1. tetragonal Sc2Zr2CoNiZn2 in I4mm: optB86b-vdW (remark: doubtful: it includes the strain energy of another functional's geometry) formation enthalpy -0.4 eV/atom
2. rhombohedral SrLa2ZrO6 in R3: r2SCAN Sr root mean square displacement (1D RMSD) at 298 K 0.083 Å, La root mean square displacement (1D RMSD) at 298 K 0.080 Å, Zr root mean square displacement (1D RMSD) at 298 K 0.069 Å, O root mean square displacement (1D RMSD) at 298 K 0.095 Å
3. rhombohedral BiGa3(BO3)4 in R32: r2SCAN (remark: without LO-TO splitting) maximum zone-center phonon frequency (no LO-TO splitting) 1314 cm^-1
4. Sr2SnI6 in C2/m: rVV10 calculated lowest direct band-gap energy E_dir 2.403 eV
5. tetragonal La2ZnIn in P4/mmm: r2SCAN n(In 5s) per atom summed over filled states 1.2, occupied In 5s band center relative to the Fermi level -5.25 eV, n(In 5p) per atom summed over filled states 2.0, occupied In 5p band center relative to the Fermi level -1.35 eV
6. orthorhombic BaCaZnP2 in Cmc21, n-type carriers: HSE06 + SOC maximum power factor divided by relaxation time at 600 K with a Seebeck coefficient magnitude of at least 100 μV/K 10 ×10¹⁰ W/(m K² s), maximum power factor divided by relaxation time at 900 K with a Seebeck coefficient magnitude of at least 100 μV/K 20 ×10¹⁰ W/(m K² s)
7. Na2WO4 in Fd-3m: r2SCAN ΔE(VB1–VB2) 0.00 eV
8. orthorhombic RbCe2CuTe4 in Cmcm: r2SCAN+rVV10 occupied Cu 3d band center relative to the valence band maximum -2.14 eV, n(Te 5s) per atom summed over filled states 1.7, occupied Te 5s band center relative to the valence band maximum -10.78 eV, n(Te 5p) per atom summed over filled states 4.7, occupied Te 5p band center relative to the valence band maximum -2.39 eV
9. monoclinic Rb3CrNp2S6 in C2/m: r2SCAN+rVV10 conduction-band density-of-states effective mass 5.7 m_0, effective conduction band density of states (300 K) 3.5e+20 cm⁻³, energy distance to the next-lowest conduction band with the same spin orientation 0.00 eV, effective mass of holes 2.9 m_0, density of states effective mass of holes 3.0 m_0, N_v at 300 K 1.3e+20 cm⁻³
10. cubic Sr2ScRhO6 in Fm-3m: r2SCAN unscreened free-carrier plasma energy ħω_p 2.08 eV, position of the lowest plasmon resonance 0.91 eV, extent of the optically clear region above the plasmon energy 0.30 eV, opaque-surface solar absorptance α_sol 78 %, visible light transmission (VLT) through a 10 nm film 80 %, average interband ε₂ between 800 and 2500 nm 0.97
11. trigonal Mg3BiSb in P3m1: r2SCAN+rVV10 ρ 5.02 g/cc, energy relative to competing phases 6 meV per atom, cohesive energy 2.55 eV/atom
12. In2WO6 in P42/mnm, at 600 K: r2SCAN Λ_median of heat-carrying phonons 18 nm, median group velocity of heat-carrying phonons 3.0 km/s, median phonon scattering time for heat-carrying modes 4.6 ps
13. rhombohedral InHf3F15 in R-3c: r2SCAN formation enthalpy -3.8 eV/atom
14. monoclinic La2MgZrO6 in P21/c, 600 K: r2SCAN 100 × F_cubic/F_harmonic at classical thermal displacements 20, percent of heat-carrying phonon scattering due to four-phonon processes 12, wave-like tunneling share of κ_L in percent 30
15. monoclinic Ba4SeS3 in P2/m, 300 K: r2SCAN+rVV10 Λ_median of heat-carrying phonons 34 nm, median group velocity of heat-carrying phonons 2.1 km/s, median phonon scattering time for heat-carrying modes 15 ps
16. orthorhombic Er2SiO4Se in Pbcm: r2SCAN bulk modulus B 125 GPa
17. Sc2Rh3Sn in P-3m1: r2SCAN average interband ε₂ between 800 and 2500 nm 28
18. trigonal AuCu2Sn in P3m1: PET-OMat-S (machine-learned potential) (remark: without LO-TO splitting) maximum zone-center phonon frequency (no LO-TO splitting) 211 cm^-1
19. hexagonal Na3In3Ga2N6 in P-6: revTPSS electronic density of states near the Fermi level (within about 0.4 eV) 0.469 states/eV per atom
20. monoclinic TlCuOsO5 in C2/c: r2SCAN+U principal EFG component V_zz at the Tl site 12.7 ×10²¹ V/m², electric field gradient asymmetry η at the thallium nucleus 0.81, principal EFG component V_zz at the Cu site -7.65 ×10²¹ V/m², electric field gradient asymmetry η at the copper nucleus 0.10, magnitude of the Cu quadrupole coupling constant 40.7 MHz, frequency of the uppermost Cu NQR line 20.4 MHz
21. Y3Ag3HfTe8 in R-3m: r2SCAN+rVV10 G-modulus 16.5 GPa, Young's modulus of elasticity 44.4 GPa, negative ratio of transverse to axial strain 0.34, ρ 6.58 g/cc, bulk modulus −V(∂P/∂V) 47.2 GPa, elastic anisotropy (universal index) 1.3
22. monoclinic KPb2YBr8 in P2/m: r2SCAN + SOC spin splitting ΔE_VB 0.00 meV, spin-splitting parameter α of the valence band 0.00 eV Å, SOC-induced conduction-band spin splitting 0.00 meV, spin-splitting parameter α of the conduction band 0.00 eV Å
23. triclinic BaFeBP2O9 in P-1: r2SCAN+U Pugh's ratio B/G 2.04, longitudinal acoustic velocity 6.20 km/s, transverse acoustic velocity 3.38 km/s, mean sound speed 3.77 km/s, characteristic Debye temperature Θ 486 K, theoretical minimum κ_L 1.4 W/m-K
24. antifluorite Li2Se (110) surface in Fm-3m, Li2Se-terminated, with Li2Se beneath: r2SCAN direction-averaged surface stress (tensile positive) 0.1 N/m
25. trigonal La9Sn3C2 in P-3m1: r2SCAN formation enthalpy -0.6 eV/atom
26. C12H11ClFeO in P21: r2SCAN+rVV10 E_hull 239 meV per atom, cohesive energy 4.97 eV/atom, ρ 1.72 g/cc
27. P42/mnm ZnF2(101) on C2/c Nb2O5(100): r2SCAN+rVV10 work of separation W_sep 1.99 J/m², shortest interfacial contact distance 2.00 Å, interface dipole potential 0.00537 eV
28. HfSiSe in P4/nmm, neutral Hf vacancy, Hf-rich: r2SCAN formation energy E_f 4.3 eV
29. rhombohedral Mg2Hf2Rh3 in R-3m: r2SCAN average interband ε₂ between 800 and 2500 nm 32
30. orthorhombic EuCo5 in Pnma: r2SCAN ρ 8.28 g/cc, cohesive energy 4.24 eV/atom, electronic density of states at the Fermi level N(E_F) 0.61 per eV per atom
31. monoclinic MgAg3ZnGa in P21/m: r2SCAN R(450 nm) 74 %, R(550 nm) 76 %, R(633 nm) 80 %, R(650 nm) 81 %
32. CaCrNb2N4 in Cmcm: r2SCAN calculated E_g 0.0 eV